Computed values

Crystal & Space group & Method & Remark & Result \\
\hline
monoclinic Cd$_{2}$Ge$_{2}$PAs$_{3}$ & C2, #5 & HSE06 hybrid DFT & - & volume of the conventional unit cell 393.3 Å³; number of formula units Z 2 \\
tetragonal TlLi$_{3}$H$_{8}$N$_{4}$ & I$\bar{4}$, #82 & PET-OMAD-S (machine-learned potential) & - & volume of the unit cell 332.2 Å³; number of formula units Z 2 \\
YAuF₆ & R-3 & WC & doubtful: it relaxed to a cell whose proportions differ from the given one's by over 8% & cell volume V (hexagonal axes) 381.1 Å³; number of formula units Z 3 \\
Na3Mn2UTe6 & C2/m & r2SCAN+rVV10 & - & volume of the unit cell 688.1 Å³; number of formula units Z 2 \\
orthorhombic MnAl & Cmcm, #63 & DFT-LDA & - & volume of the unit cell 100.9 Å³; number of atoms in the cell 8; volume per atom 12.61 Å³ \\
orthorhombic Hf$_{3}$TaC$_{4}$ & Pmmm, #47 & PET-OMAD-S (machine-learned potential) & - & conventional cell volume (Z = 1) 94.80 Å³ \\
Ni6In2C & Fm-3m & r2SCAN meta-GGA & - & cell volume V 425.1 Å³; number of atoms in the cell 36 \\
orthorhombic MnFeS$_{2}$ & Pccm, #49 & DFT (PBEsol) & - & unit cell volume (Z = 2) 130.0 Å³ \\
triclinic Li$_{4}$Fe$_{4}$V$_{4}$O$_{15}$(OH) & P1, #1 & r2SCAN+U & - & unit cell volume 315.8 Å³; number of atoms in the cell 29 \\
C40 VSi2 & P6422 & MACE-MPA-0 (machine-learned potential) & - & volume of the unit cell 113.6 Å³; number of formula units Z 3 \\
sylvanite (AgAuTe$_{4}$) & - & r2SCAN meta-GGA & - & unit-cell volume (12 atoms) 353.5 Å³; volume per atom 29.46 Å³ \\
monoclinic WTa$_{2}$Al$_{8}$ & C2/m, #12 & DFT (PBEsol) & - & unit cell volume 341.4 Å³; number of formula units Z 2; volume per atom 15.52 Å³ \\
rhombohedral Zn$_{2}$Hg$_{2}$SSe$_{3}$ & R3m, #160 & r2SCAN meta-GGA & - & unit cell volume (hexagonal axes, 24 atoms) 604.2 Å³; volume per atom 25.17 Å³ \\
cubic K$_{3}$TeF & Pm$\bar{3}$m, #221 & PET-OMat-S (machine-learned potential) & - & volume of the conventional unit cell 151.4 Å³; number of atoms in the cell 5 \\
tetragonal Ni$_{2}$CuIn & P4/mmm, #123 & vdW-DF3-opt2 & - & volume of the conventional unit cell 51.82 Å³; number of atoms in the cell 4 \\
CoNi5Si3 & Amm2 & MACE-MPA-0 (machine-learned potential) & - & unit cell volume (18 atoms) 197.0 Å³; volume per atom 10.94 Å³ \\
B2 LaZn & - & DFT (PBE) & - & unit cell volume 53.23 Å³; number of atoms in the cell 2 \\
B1 InN & - & vdW-DF-cx & - & unit cell volume 104.2 Å³; number of atoms in the cell 8 \\
orthorhombic Mo$_{2}$PtCu & Pmm2, #25 & EAM (force field) & - & volume of the conventional unit cell (4 atoms) 60.51 Å³ \\
orthorhombic Hf$_{2}$Zr$_{4}$CoSn$_{2}$ & Amm2, #38 & MACE-MPA-0 (machine-learned potential) & - & unit cell volume (Z = 2) 377.9 Å³ \\
La6In2N & Fm-3m & r2SCAN meta-GGA & - & unit cell volume (Z = 4) 1094 Å³; volume per atom 30.38 Å³ \\
tetragonal PdNiGe & P4/nmm, #129 & MS-PBEl & - & unit cell volume (Z = 2) 79.99 Å³ \\
monoclinic AgAl$_{3}$ & C2/m, #12 & EAM (force field) & - & cell volume V (Z = 4) 266.4 Å³; volume per atom 16.65 Å³ \\
Hf8Zr4Al3Ga & Fmm2 & DFT-LDA & - & volume of the unit cell 1255 Å³; number of formula units Z 4 \\
VTe2 & P-3m1 & rVV10 & - & unit cell volume (Z = 1) 79.72 Å³ \\
orthorhombic AgZn$_{2}$AlSe$_{4}$ & Fmm2, #42 & r2SCAN meta-GGA & - & cell volume V 756.4 Å³; number of atoms in the cell 32 \\
Ag2CdTiO4 & P-3m1 & DFT (PBEsol) & - & volume of the conventional unit cell (Z = 1) 107.5 Å³ \\
MnGeN2 & P63/mmc & SevenNet-l3i5 (machine-learned potential) & - & conventional cell volume 89.69 Å³; number of atoms in the cell 8 \\
orthorhombic BaPdGe$_{2}$ & Cmcm, #63 & r2SCAN+rVV10 & - & unit-cell volume (16 atoms) 371.0 Å³; volume per atom 23.19 Å³ \\
cubic W$_{2}$Ni$_{21}$B$_{6}$ & Fm$\bar{3}$m, #225 & r2SCAN meta-GGA & - & unit cell volume 1121 Å³; number of atoms in the cell 116 \\
tetragonal Na$_{2}$MoF$_{5}$ & P4/mmm, #123 & r2SCAN meta-GGA & not the ground state & unit cell volume (Z = 1) 134.8 Å³ \\
chalcopyrite AgFeSe$_{2}$ & I$\bar{4}$2d, #122 & HSE06 hybrid DFT & - & unit cell volume (Z = 4) 394.4 Å³ \\